DFT results

Ag2Pd(SO4)2 in P-1 / r²SCAN / energy separation ΔE to the next valence band 0.04 eV
Li3Mg2ZnAs3 in I-4m2 / r²SCAN / total magnetic moment per atom 0.00 Bohr magnetons per atom
Ca2Rh5InSi2 in P4/mbm / r²SCAN / electron occupation of the 4d subshell per rhodium atom 8.6 / centroid of the occupied Rh 4d PDOS (E$_{F}$ = 0) -2.57 eV / electron occupation of the 5s subshell per indium atom 1.1 / centroid of the occupied In 5s PDOS (E$_{F}$ = 0) -6.22 eV / electron occupation of the 5p subshell per indium atom 2.3 / centroid of the occupied In 5p PDOS (E$_{F}$ = 0) -2.87 eV
Y$_{2}$Ti$_{2}$O$_{5}$Se$_{2}$ in I4/mmm, at 600 K / r²SCAN / frequency at 50% cumulative lattice thermal conductivity 86 1/cm / frequency at 90% cumulative lattice thermal conductivity 341 1/cm
La$_{2}$SiO$_{4}$Se in Pbcm, p-type conduction / r2SCAN + spin-orbit coupling / S (600 K, doping 1e+18 cm⁻³) 711 μV/K / S (600 K, doping 1e+19 cm⁻³) 512 μV/K / S (600 K, doping 1e+20 cm⁻³) 314 μV/K / S (600 K, doping 1e+21 cm⁻³) 117 μV/K
Sr$_{2}$AgZn$_{6}$Al intermetallic in C2/m / r²SCAN / interband contribution to ε$_{2}$ at 3 eV 8.0 / interband contribution to ε$_{2}$ at 5 eV 3.8
AuAlS2 in C2/c / rev-vdW-DF2 / computed E$_{g}$^dir 1.228 eV
Sc$_{4}$Pd$_{2}$AuZn intermetallic in R$\bar{3}$m / r²SCAN / interband contribution to ε$_{2}$ at 3 eV 6.9 / interband contribution to ε$_{2}$ at 5 eV 10
NaPr$_{3}$Ge$_{4}$O$_{13}$ in P$\bar{1}$ / r²SCAN / bulk modulus B$_{0}$ 102 GPa
Pd$_{2}$SeS in P4$_{2}$/m / r2SCAN+rVV10 / total magnetic moment per atom 0.00 Bohr magnetons per atom
Ba$_{4}$TeSe$_{3}$ in Pmmm, at 300 K / r2SCAN+rVV10 / frequency at 50% cumulative lattice thermal conductivity 47 1/cm / frequency at 90% cumulative lattice thermal conductivity 87 1/cm
sodium manganese oxide (Na$_{3}$Mn$_{2}$O$_{6}$) in C2 / HSE / computed VBM–CBM gap 0.32 eV
calcium vanadium oxide (Ca$_{2}$VO$_{3}$) in C2/m, temperature: 300 / Boltzmann equation in r2SCAN+U (remark: without scattering by spins) / mean phonon thermal conductivity κ$_{ph}$ at room temperature calculated using r2SCAN with a Hubbard U correction 20.76 W m⁻¹ K⁻¹ / lowest directional κ$_{L}$ at room temperature (r2SCAN+U, phonon BTE) 19.73 W m⁻¹ K⁻¹ / ratio of κ$_{ph}$ along the most conductive direction to that along the least conductive (300 K, Boltzmann equation, r²SCAN+U) 1.13
CaPd$_{6}$Al$_{12}$ intermetallic in R$\bar{3}$m / r²SCAN / CIE 1976 lightness 82 / a* coordinate in CIELAB color space -2 / colour coordinate b* 0.00 / metric chroma C*$_{ab}$ 2
Rb2Ni2(SO4)3 in P213 / r2SCAN+U / computed minimum direct band gap 4.23 eV
CoFe$_{3}$PdNi$_{3}$ intermetallic in Imm2 / rev-vdW-DF2 / total magnetic moment per atom 1.50 Bohr magnetons per atom